DFT results

r²SCAN predicts that Y6Mg23S in Fm-3m, No. 225 has a formation energy of -0.24 eV per atom.